Computed values

1. K₂Sn₂O₃ (I2₁3, cubic): r2SCAN meta-GGA (remark: signs depend on the cell's orientation) piezoelectric strain coefficient (d14) -2.0 pC/N
2. Ti3CrIr2 (P4/mmm): r2SCAN meta-GGA site moments (Cr) 1.04 μB, site moments (Ir) -0.04 μB